Calculated properties

| formula | method | remark | thermopower at 300 K [μV/K] |
|---|---|---|---|
| amorphous Ca70La30 | r2SCAN | a learned potential made the glass; some cells are partly ordered; not converged | 1.4 |